Simulation summary

formula	space group	functional	remark	alloy formation enthalpy from the P$\bar{1}$ parent compounds BSeS and BTeS [meV atom⁻¹]
triclinic ordered BTe$_{0.5}$Se$_{0.5}$S	P$\bar{1}$	vdW-DF3-opt2	doubtful: it includes the strain energy of another functional's geometry	3.380